At the DFT-r2SCAN level, orthorhombic ordered ZnSiAs1.5P0.5 in Fmm2 shows a unit cell volume (32 atoms) of 663.7 Å³ and a volume per atom of 20.74 Å³.

At the DFT-r2SCAN level, tetragonal CCdN2 in I-42d shows a conventional cell volume (32 atoms) of 534.7 Å³.

At the DFT-r2SCAN level, rhombohedral LaO3Y in R-3 shows a volume of the unit cell (hexagonal axes, Z = 6) of 480.7 Å³ and a volume per atom of 16.02 Å³.

At the DFT-r2SCAN level, Si4As3NO2 in P1 shows a unit-cell volume (Z = 1) of 180.2 Å³.

At the PET-OMat-S (machine-learned potential) level, tetragonal CoNb4P in P4/mcc shows a conventional cell volume (Z = 2) of 190.3 Å³.

At the DFT-r2SCAN level, 4H-Ag in P63/mmc shows a unit cell volume (4 atoms) of 69.24 Å³.

At the MACE-MPA-0 (machine-learned potential) level, Mg5CuNi2O8 in P4/mmm shows a volume of the unit cell of 153.9 Å³ and a number of atoms in the cell of 16.

At the PET-OMAD-S (machine-learned potential) level, Li in Im-3m shows a conventional cell volume (2 atoms) of 40.47 Å³ and a volume per atom of 20.24 Å³.